DFT results

Pd6PtCu2 in P4_2/mnm / DFT (r2SCAN) / unit-cell volume 257.6 Å³ / number of atoms in the cell 18